{"formula": "LaHfZrIr2", "sg": "No. 119", "xc": "r2SCAN meta-GGA", "ε″ (interband, 0.5 eV)": 50, "ε″ (interband, 0.75 eV)": 27, "ε″ (interband, 1 eV)": 22, "ε″ (interband, 1.25 eV)": 23, "ε″ (interband, 1.5 eV)": 23, "ε″ (interband, 2 eV)": 21}
{"formula": "WMo2SnS8", "sg": "No. 187", "case": "Se-for-S substitution (site 1 of 4), 1/24 substitution", "xc": "rVV10", "electronic density of states near the Fermi level (within about 0.4 eV) [states/eV per atom]": 0.085}
{"formula": "BaCuTeF", "sg": "P4/nmm", "case": "(100) surface, ending in BaCuTeF over BaCuTeF, from the bulk band edges", "xc": "HSE06 hybrid DFT", "CBM depth below vacuum [eV]": 1.87}
{"formula": "CuTiO3", "sg": "No. 9", "xc": "r²SCAN+U", "cell volume per atom [Å³/atom]": 10.3}
{"formula": "KUVCl6", "sg": "No. 163", "xc": "HSE06 hybrid DFT", "calculated minimum direct energy gap [eV]": 3.26}
{"formula": "C5H6ClN3", "sg": "No. 14", "xc": "HSE06 hybrid DFT", "calculated minimum direct energy gap [eV]": 4.46, "calculated SOC-corrected band gap [eV]": 4.27}
{"formula": "La21Mn8C12Bi7", "sg": "No. 225", "xc": "r2SCAN meta-GGA", "bare Drude plasma energy [eV]": 0.75, "energy of the lowest-lying plasmon [eV]": 12.50, "opaque-surface solar absorptance α_sol [%]": 57, "visible light transmission (VLT) through a 10 nm film [%]": 34, "mean interband ε″ (800–2500 nm)": 19}
{"formula": "La6Au2Al", "sg": "No. 71", "xc": "r2SCAN meta-GGA", "Au–Au nearest-neighbor distance [Å]": 2.97, "shortest La–Au bond length [Å]": 2.99, "shortest La–Al bond length [Å]": 3.31}